Computed values

CuGaSi2P4 (#121); r2SCAN meta-GGA; unit cell volume 293.6 Å³; number of formula units Z 2
wittichenite BiCu3S3; r2SCAN meta-GGA; unit cell volume 538.4 Å³; number of formula units Z 4
Ba2Cu2NiF12 (#2); r²SCAN+U; unit cell volume 223.7 Å³; number of formula units Z 1; volume per atom 13.16 Å³
BaSrZr2O6 (#38); DFT (PBEsol); unit cell volume 284.8 Å³; number of formula units Z 2
SrPtAl (#189); rSCAN; unit cell volume (9 atoms) 196.5 Å³
Te5Se3 (#221); PET-OMAD-S (machine-learned potential); unit cell volume 219.2 Å³; number of formula units Z 1
Mg2BeHg9S6Te6 (#8); PET-OMat-S (machine-learned potential); unit cell volume 1443 Å³; number of formula units Z 2
Au2Si (Fm-3m); r2SCAN meta-GGA; unit cell volume 214.4 Å³; number of atoms in the cell 12
HfTaV2Ge2 (#63); MACE-MPA-0 (machine-learned potential); unit cell volume (24 atoms) 382.6 Å³
In2PAs (#8); GFN1-xTB (tight binding); unit cell volume (24 atoms) 654.1 Å³
Al3GaO6 (#146); SevenNet-l3i5 (machine-learned potential); unit cell volume (hexagonal axes, 30 atoms) 271.9 Å³
TiSSe (Pnma); r2SCAN meta-GGA; unit cell volume 262.6 Å³; number of atoms in the cell 12; volume per atom 21.89 Å³
4H-Ge (P63/mmc); SOGGA; unit cell volume 179.8 Å³; number of atoms in the cell 8; volume per atom 22.48 Å³
Hf2Ta4C5 (#12); r2SCAN meta-GGA; unit cell volume (22 atoms) 274.1 Å³
CsGa2F7 (P4/mmm); r2SCAN meta-GGA; unit cell volume (10 atoms) 149.9 Å³
C13H14N2O4 (#4); r²SCAN+rVV10; unit cell volume (Z = 2) 568.9 Å³
MgAgAs-type HfNiSn; PET-MAD-S 1.6 (machine-learned potential); unit cell volume 223.1 Å³; number of formula units Z 4
La2AlGeO6 (C2/m); r2SCAN meta-GGA; unit cell volume (Z = 2) 240.0 Å³
ThTcCo3 (P-6m2); r2SCAN meta-GGA; unit cell volume (5 atoms) 83.50 Å³
AuHf7O16 (#1); r2SCAN meta-GGA; unit cell volume 268.3 Å³; number of formula units Z 1
zincblende BSb; DFT (PBEsol); unit cell volume (8 atoms) 147.6 Å³
rutile GeO2 (P42/mnm); DFT (PBE); unit cell volume (6 atoms) 58.49 Å³
NaPSe3 (C2/m); PET-OMat-S (machine-learned potential); unit cell volume (20 atoms) 554.6 Å³
GdTaO3 (Amm2); r2SCAN meta-GGA; unit cell volume (40 atoms) 518.0 Å³